Simulation summary

At the r2SCAN level, Ca2As (space group No. 166) shows a unit-cell volume (hexagonal axes, 9 atoms) of 332.5 Å³.
According to PET-MAD-S 1.6 (machine-learned potential), AgGaSTe (space group No. 24) has a unit-cell volume (Z = 4) of 411.2 Å³.